{"formula": "Ir2Ti2Mg", "sg": "P4/mbm, tetragonal", "xc": "r2SCAN", "energy above the ground-state hull [meV atom⁻¹]": 32, "E_coh [eV per atom]": 5.81, "density of states at the Fermi energy [per eV per atom]": 0.61, "unrenormalized Sommerfeld coefficient γ_0 [mJ/(mol K²)]": 7.15, "volumetric mass density [g/cm³]": 10.25, "formation energy per atom including spin-orbit coupling [eV per atom]": -0.737}
{"formula": "LiAgCuBr4", "sg": "Imma", "xc": "r2SCAN+U+rVV10", "energy above the ground-state hull [meV atom⁻¹]": 49, "density of states at the Fermi energy [per eV per atom]": 0.09, "unrenormalized Sommerfeld coefficient γ_0 [mJ/(mol K²)]": 1.47, "volumetric mass density [g/cm³]": 5.11}
{"formula": "Zn4ScY3", "sg": "R-3m, rhombohedral", "xc": "r2SCAN", "energy above the ground-state hull [meV atom⁻¹]": 15, "E_coh [eV per atom]": 3.16, "density of states at the Fermi energy [per eV per atom]": 0.89, "unrenormalized Sommerfeld coefficient γ_0 [mJ/(mol K²)]": 16.72, "volumetric mass density [g/cm³]": 5.49}
{"formula": "HoMg2", "sg": "P63/mmc", "xc": "r2SCAN", "energy above the ground-state hull [meV atom⁻¹]": 0.0, "density of states at the Fermi energy [per eV per atom]": 0.88, "unrenormalized Sommerfeld coefficient γ_0 [mJ/(mol K²)]": 6.24, "volumetric mass density [g/cm³]": 4.63}
{"formula": "La4SnAsSe2", "sg": "P2/m", "xc": "r2SCAN+rVV10", "energy above the ground-state hull [meV atom⁻¹]": 25, "E_coh [eV per atom]": 5.44, "density of states at the Fermi energy [per eV per atom]": 0.30, "unrenormalized Sommerfeld coefficient γ_0 [mJ/(mol K²)]": 5.76, "volumetric mass density [g/cm³]": 6.18, "formation energy per atom including spin-orbit coupling [eV per atom]": -1.841}
{"formula": "Ga2Nb3N", "sg": "P4132, cubic", "xc": "r2SCAN", "energy above the ground-state hull [meV atom⁻¹]": 0.0, "E_coh [eV per atom]": 5.70, "density of states at the Fermi energy [per eV per atom]": 0.34, "unrenormalized Sommerfeld coefficient γ_0 [mJ/(mol K²)]": 4.74, "volumetric mass density [g/cm³]": 8.36}
{"formula": "Y5CSe4", "sg": "I4/mmm", "xc": "r2SCAN", "energy above the ground-state hull [meV atom⁻¹]": 83, "E_coh [eV per atom]": 5.56, "density of states at the Fermi energy [per eV per atom]": 0.34, "unrenormalized Sommerfeld coefficient γ_0 [mJ/(mol K²)]": 8.1, "volumetric mass density [g/cm³]": 5.66}
{"formula": "Al2Ni4NbSc", "sg": "P4/mmm, tetragonal", "xc": "r2SCAN", "energy above the ground-state hull [meV atom⁻¹]": 0.0, "E_coh [eV per atom]": 5.09, "density of states at the Fermi energy [per eV per atom]": 0.68, "unrenormalized Sommerfeld coefficient γ_0 [mJ/(mol K²)]": 12.72, "volumetric mass density [g/cm³]": 6.60}
{"formula": "AlAu2Hf2", "sg": "Cmmm, orthorhombic", "xc": "r2SCAN", "energy above the ground-state hull [meV atom⁻¹]": 108, "E_coh [eV per atom]": 5.13, "density of states at the Fermi energy [per eV per atom]": 0.58, "unrenormalized Sommerfeld coefficient γ_0 [mJ/(mol K²)]": 6.85, "volumetric mass density [g/cm³]": 13.89, "formation energy per atom including spin-orbit coupling [eV per atom]": -0.532}
{"formula": "SnIn2Pt2PdY3", "sg": "Amm2, orthorhombic", "xc": "r2SCAN", "energy above the ground-state hull [meV atom⁻¹]": 0.0, "E_coh [eV per atom]": 5.08, "density of states at the Fermi energy [per eV per atom]": 0.43, "unrenormalized Sommerfeld coefficient γ_0 [mJ/(mol K²)]": 9.18, "volumetric mass density [g/cm³]": 9.50, "formation energy per atom including spin-orbit coupling [eV per atom]": -1.085}
{"formula": "MnFe2Ge", "sg": "F-43m, cubic", "xc": "r2SCAN", "energy above the ground-state hull [meV atom⁻¹]": 78, "E_coh [eV per atom]": 4.15, "density of states at the Fermi energy [per eV per atom]": 0.57, "unrenormalized Sommerfeld coefficient γ_0 [mJ/(mol K²)]": 5.36, "volumetric mass density [g/cm³]": 7.87}
{"formula": "Cu3Mg2", "sg": "Cmce, orthorhombic", "xc": "r2SCAN", "energy above the ground-state hull [meV atom⁻¹]": 80, "E_coh [eV per atom]": 3.06, "density of states at the Fermi energy [per eV per atom]": 0.36, "unrenormalized Sommerfeld coefficient γ_0 [mJ/(mol K²)]": 4.20, "volumetric mass density [g/cm³]": 5.12}